Simulation summary

BaGaAlSe₄ (No. 125) was studied in r2SCAN+rVV10, where its phonon contribution to the entropy (T = 50 K) equals 39.2 J/(mol K), its phonon contribution to the entropy (T = 100 K) equals 101.5 J/(mol K), its phonon contribution to the entropy (T = 200 K) equals 195.3 J/(mol K), its phonon contribution to the entropy (T = 298 K) equals 258.3 J/(mol K), its phonon contribution to the entropy (T = 600 K) equals 375.9 J/(mol K) and its phonon contribution to the entropy (T = 1000 K) equals 464.1 J/(mol K).